α-tin (space group Fd-3m) | LDA | cell volume V 263.7 Å³ | number of atoms in the cell 8
Al$_{5}$In$_{3}$Ga$_{4}$As$_{12}$ (space group P1) | PBE | cell volume V 598.4 Å³ | number of atoms in the cell 24
Ba$_{3}$PdPt$_{2}$Mn$_{3}$Ga$_{3}$ (space group Cm) | r2SCAN | cell volume V (24 atoms) 598.1 Å³
α-thallium metal | PBE | cell volume V 62.20 Å³ | number of atoms in the cell 2
La$_{2}$O$_{2}$(TeO$_{3}$) (space group P-1) | PBE | cell volume V (Z = 2) 281.0 Å³
Fe$_{2}$NiB (space group I-4) | r2SCAN | cell volume V (Z = 8) 308.8 Å³
LuPdAs (space group F-43m) | r2SCAN | cell volume V (12 atoms) 244.8 Å³ | volume per atom 20.40 Å³
Ba$_{4}$Hf$_{3}$PbO$_{12}$ (space group P4/mmm) | SevenNet-l3i5 (machine-learned potential) | cell volume V 305.0 Å³ | number of atoms in the cell 20
Rb$_{2}$NaBi (space group P6$_{3}$/mmc) | r2SCAN+rVV10 | cell volume V (8 atoms) 340.3 Å³
AuAgGa$_{2}$ (space group Fm-3m) | PBE | cell volume V 290.0 Å³ | number of atoms in the cell 16
Heusler Ni$_{2}$MnSn (space group Fm-3m) | revPBE | cell volume V 227.5 Å³ | number of formula units Z 4 | volume per atom 14.22 Å³
Ti$_{2}$WCo (space group Cmmm) | PBEsol | cell volume V (8 atoms) 113.1 Å³
CoIrAg$_{14}$ (space group Cmmm) | PET-OMat-S (machine-learned potential) | cell volume V 549.9 Å³ | number of atoms in the cell 32
Cd$_{2}$Ir$_{2}$AlSn$_{3}$ (space group Cm) | PBEsol | cell volume V 314.3 Å³ | number of formula units Z 2
In$_{2}$Te$_{3}$ (diindium tritelluride) (space group Fmm2) | rev-vdW-DF2 | cell volume V (20 atoms) 633.6 Å³ | volume per atom 31.68 Å³
Fr2ZrH6 (space group P-3m1) | PET-MAD-S 1.6+D3(BJ) (machine-learned potential) | cell volume V (Z = 1) 183.0 Å³
FePt4Ni4 (space group I4/mmm) | PBEsol | cell volume V 228.1 Å³ | number of atoms in the cell 18
AuGaSSe (space group P-3m1) | PBE+D3(BJ) | cell volume V (Z = 2) 168.2 Å³
HgBF$_{4}$ (space group C2) | r2SCAN | cell volume V (24 atoms) 363.8 Å³ | volume per atom 15.16 Å³
Sc3Ru2Cd (space group P4/mmm) | PET-OMAD-S (machine-learned potential) | cell volume V (Z = 1) 105.5 Å³ | volume per atom 17.58 Å³
Sc$_{3}$Hf$_{2}$TaIr$_{6}$ (space group Cmmm) | BEEF-vdW | cell volume V (Z = 2) 411.3 Å³
CuPCl (space group C2/m) | r2SCAN+rVV10 | cell volume V (12 atoms) 258.1 Å³
TlFe3Te3 (space group P21/m) | r2SCAN | cell volume V 340.8 Å³ | number of atoms in the cell 14
tetragonal palladium(II) oxide | r2SCAN | cell volume V (4 atoms) 50.16 Å³
CsO$_{3}$ (cesium ozonide) (space group P2$_{1}$) | PBEsol (remark: doubtful: it relaxed to a cell whose proportions differ from the given one's by over 8%) | cell volume V (8 atoms) 158.6 Å³
LiYCo$_{2}$Ni$_{2}$ (space group Imm2) | r2SCAN | cell volume V 166.7 Å³ | number of formula units Z 2 | volume per atom 13.89 Å³
NaScPd$_{2}$ (space group P4/mmm) | PBE | cell volume V 77.02 Å³ | number of atoms in the cell 4 | volume per atom 19.26 Å³
SrBiO$_{2}$Br (space group P2$_{1}$/m) | r2SCAN | cell volume V 231.9 Å³ | number of formula units Z 2
SnGe4Te5 (space group Cm) | PBE | cell volume V (20 atoms) 580.9 Å³
Re$_{3}$O$_{5}$Cl$_{8}$ (space group C2) | r2SCAN+rVV10 | cell volume V 651.8 Å³ | number of atoms in the cell 32 | volume per atom 20.37 Å³
As2 Rh2 U1 (space group P4/nmm, No. 129) | r2SCAN | cell volume V 179.8 Å³ | number of formula units Z 2
A15 trichromium silicide | HSEsol | cell volume V (Z = 2) 111.8 Å³